At the DFT (r2SCAN) level, the (10-11) surface of covellite CuS (P63/mmc) (ending in Cu (out of CuS) over Cu, CuS2, CuS2, Cu, CuS and CuS) shows an electron work function of 5.14 eV.
According to r2SCAN+rVV10, monoclinic ThBaRb$_2$Se$_4$ (P2/m) has a 4p orbital population per Rb atom (occupied states) of 6.0, a rubidium 4p band centre (filled states only, valence band top at zero) of -10.36 eV, a 5p orbital population per Ba atom (occupied states) of 6.0, a barium 5p band centre (filled states only, valence band top at zero) of -11.82 eV, a 6d orbital population per Th atom (occupied states) of 2.2 and a 5f orbital population per Th atom (occupied states) of 0.6.
At the r2SCAN with HSE06 band edges level, $\mathrm{V_{Ca}}$ in monoclinic SnPtCa$_2$O$_6$ (P2$_1$/c) (remark: further charges may be stable) shows a number of unpaired spins in charge state -1 of 1 and a number of unpaired spins in charge state -2 of 0.00.
According to r2SCAN shifted to the HSE06 gap, Ag2MgGeS4 (I-4) has a calculated absorption onset relative to the band gap of 0.11 eV, an optical absorption edge at 10 μm⁻¹ (direct transitions only) of 3.29 eV, a linear absorption coefficient (direct transitions, 589 nm) of 0.00 per μm and a limiting efficiency of a 0.5-micrometre-thick solar cell based on the direct absorption spectrum of 11.5 %.
According to r2SCAN+rVV10 with HSE06 band edges, $\mathrm{Sb_{i}}$ in cubic Al$_3$InSb$_4$ (P$\bar{4}$3m) (under the most favorable growth conditions for the defect) has a formation energy with the Fermi level at midgap of 3.13 eV.
At the r2SCAN+D3(BJ) level, monoclinic C$_9$H$_3$Cl$_2$NO$_2$S (C2/c) (3 GPa) shows a calculated lowest direct band-gap energy E$_{dir}$ of 2.777 eV.
At the hybrid DFT (HSE06) level, orthorhombic Sn$_2$STe (Pmn2$_1$) shows a calculated energy gap of 0.81 eV.
According to r2SCAN+U+rVV10, triclinic FeH$_2$C$_8$O$_8$F$_{12}$ (P$\bar{1}$) has a C$_{45}$ of -0.9 GPa, a C$_{46}$ of -3.9 GPa and a C$_{56}$ of 0.4 GPa.